Simulation summary

formula & symmetry & case & functional & remark & top zone-centre optical mode [cm-1] \\
\hline
Ca2IrO4 & Pbca & - & PBEsol+U & without LO-TO splitting & 676 \\
orthorhombic Ge1 Pb4 Sn3 & Amm2, #38 & -0.8% equibiaxial strain in (010) & PBEsol & without LO-TO splitting & 188 \\
orthorhombic Bi1 Li1 Rb2 & Cmcm, #63 & (001) biaxial strain, ε$_{∥}$ = +2%, ε$_{⊥}$ = 0 & PET-OMat-S (machine-learned potential) & without LO-TO splitting & 379 \\
orthorhombic SnO (stannous oxide) & Pmn2$_{1}$, #31 & - & r2SCAN+rVV10 & without LO-TO splitting & 527 \\
orthorhombic Fe1 Na1 O6 Se2 & Pnma, #62 & - & r2SCAN+U & has imaginary modes; without LO-TO splitting & 854 \\
tetragonal NdHO (neodymium oxyhydride) & P4/nmm, #129 & - & r2SCAN & without LO-TO splitting & 1089 \\
BaCu2HfS4 & I222 & -1.2% uniaxial strain along [100] & PBEsol & without LO-TO splitting & 372 \\
orthorhombic Al1 Ge1 Pt4 Sc2 & Amm2, #38 & - & MACE-MPA-0 (machine-learned potential) & without LO-TO splitting & 349 \\
trigonal Cd1 Mg2 O3 & P$\bar{3}$m1, #164 & - & r2SCAN & without LO-TO splitting & 600 \\
tetragonal Al1 Co1 Ge1 & P4/nmm, #129 & - & PET-OMat-S (machine-learned potential) & without LO-TO splitting & 345 \\
monoclinic As2 O1 Zr2 & C2/m, #12 & - & PBEsol & without LO-TO splitting & 586 \\
monoclinic Cd1 Cu2 Pb1 S2 Se2 & C2, #5 & strained +2.4% in shear between [010] and [100] & r2SCAN & without LO-TO splitting & 280 \\